Calculated properties

Formula, Space group, System, Functional, Remark, Result
MgIr₄B₄ (magnesium iridium boride), P4₂/nmc, -, DFT-r2SCAN, -, reflectivity (450 nm) 50 %; reflectivity (550 nm) 50 %; reflectivity (633 nm) 48 %; reflectivity (650 nm) 48 %
ordered Sn₀.₂₅Si₀.₇₅, P4̄m2, at 0.5 GPa, DFT-PBEsol, -, "lowest ω_opt(Γ) (< 0 if imaginary) 87.39 cm^-1; lattice thermal conductivity (κxx + κyy + κzz)/3 at room temperature 49.45 W/mK; κph(300 K) perpendicular to the c axis 54.67 W/mK; κL,c(300 K) 39.02 W/mK; isotropic average of the lattice thermal conductivity tensor at room temperature in the absence of isotopic disorder 55.16 W/mK"
BaAg₂Se₂ (barium silver selenide), I4₁/amd, -, PET-OMat-S (machine-learned potential), -, lowest ω_opt(Γ) (< 0 if imaginary) 23.11 cm^-1
Ba₂Al₂Se₅ (barium aluminum selenide), P3̄m1, -, DFT (LDA), -, electron effective mass 0.47 m_0
stannite-type CdCu₂SiTe₄, -, "temperature: 300, bands: hse06, carriers: holes, doping: 19", "strained cells' levels (r2SCAN, without spin-orbit coupling)", -, hole deformation potential 2.1 eV
Ta-W-Mo compound TaW₂Mo, Immm, -, HISS, without LO-TO splitting, ω_max(Γ) 270 cm^-1
Zn₇MgSSe₇, P3m1, -, DFT-PBEsol, without LO-TO splitting, ω_max(Γ) 335 cm^-1
Li₅BS₄, Pmmn, -, DFT-r2SCAN, -, electron DOS effective mass 0.99 m_0; Nc at room temperature 2.5e+19 per cm³; energy separation to the next conduction band 0.33 eV; effective hole mass 1.5 m_0; effective hole mass for density of states calculations 2.7 m_0; hole effective density of states (Nv) at room temperature 1.1e+20 per cm³
EuAl₂Se₄ (europium aluminum selenide), Cccm, -, r2SCAN+rVV10, -, total magnetic moment per atom 1.0 μB per atom
Rh2P on 4H-SiC(000-1), -, -, DFT-r2SCAN, -, interfacial energy 1.42 J/m²
CdVO3, P-1, -, "HSE06, on the structure from r2SCAN+U", -, electronic dielectric constant 5.12
HfZrNi₂Ge₂ (hafnium zirconium nickel germanide), Pmn2₁, -, SevenNet-0 (machine-learned potential), -, ΔHf -0.8 eV/atom
Hf-Cr-Fe compound HfCrFe, Imma, -, r2SCAN + SOC, -, MCA constant 2.45 MJ/m³; magnetic hardness parameter κ 3.83; upper bound on (BH)_max 42 kJ/m³; spin contribution to the magnetization 0.46 T
RbTlFe₂Br₈ (rubidium thallium iron bromide), P1̄, -, DFT-HSE06, -, magnitude of the largest Fe magnetic moment within atomic spheres 3.93 μ_B; magnitude of the largest Br magnetic moment within atomic spheres 0.14 μ_B
CaLaO(BO3), Pnma, -, DFT-r2SCAN, -, elastic constant C11 163 GPa; elastic constant C12 69.3 GPa; elastic constant C13 83.2 GPa; elastic constant C22 149 GPa; elastic constant C23 61.6 GPa; elastic constant C33 175 GPa
Ti2FeNiIr2In2, P-4m2, -, DFT-r2SCAN, -, average volume of titanium atoms by Bader partitioning 9.7 Å³; average volume of iron atoms by Bader partitioning 13.5 Å³; average volume of nickel atoms by Bader partitioning 13.8 Å³; average volume of iridium atoms by Bader partitioning 22.1 Å³; average volume of indium atoms by Bader partitioning 15.1 Å³
Zr₃O (zirconium oxide), R3̄c, +3% biaxial strain in the (11-20) plane, DFT-r2SCAN, -, lattice strain Δd/d0 of the (112̄0) planes -3.366 %
Nb6RhPt, Pm-3, -, DFT-r2SCAN, -, dip position in the reflection spectrum 600 nm; reflectance at the dip 64 %
CsCaMnCl₆ (cesium calcium manganese chloride), C2, -, N12, doubtful: it includes the strain energy of another functional's geometry, ΔHf -1.6 eV/atom
V-Co-Zn compound VCo₄Zn₃, I4/mmm, -, DFT-r2SCAN, -, average volume of vanadium atoms by Bader partitioning 9.7 Å³; average volume of cobalt atoms by Bader partitioning 12.4 Å³; average volume of zinc atoms by Bader partitioning 11.5 Å³
ZnLa₆Ge₂S₁₄, P3, -, DFT-r2SCAN, -, number of electrons in occupied 5d states per La atom 1.7; number of electrons in occupied 4f states per La atom 0.2; centre of gravity of the occupied La 4f states with respect to the top of the valence band -1.35 eV; number of electrons in occupied 3d states per Zn atom 10; centre of gravity of the occupied Zn 3d states with respect to the top of the valence band -6.04 eV; number of electrons in occupied 4s states per Ge atom 1.2
Pd-Au-Sn compound Pd₂Au₃Sn₂, C2/m, -, DFT-r2SCAN, -, number of electrons in occupied 4d states per Pd atom 9.4; occupied Pd 4d band center relative to the Fermi level -3.05 eV; number of electrons in occupied 5d states per Au atom 9.7; occupied Au 5d band center relative to the Fermi level -4.50 eV; number of electrons in occupied 5s states per Sn atom 1.5; occupied Sn 5s band center relative to the Fermi level -7.43 eV
Ti-V-W compound TiV₄W, F4̄3m, -, DFT-r2SCAN, -, electronic density of states near the Fermi level (within about 0.2 eV) 1.612 states/eV per atom
VPS₄, P1̄, -, r2SCAN+rVV10, -, electric field gradient (EFG) Vzz at vanadium nuclei -6.04 ×10²¹ V/m²; EFG asymmetry parameter η at the V site 0.31; magnitude of CQ(V) 7.59 MHz; highest V NQR frequency 1.61 MHz; electric field gradient (EFG) Vzz at phosphorus nuclei -2.16 ×10²¹ V/m²; EFG asymmetry parameter η at the P site 0.36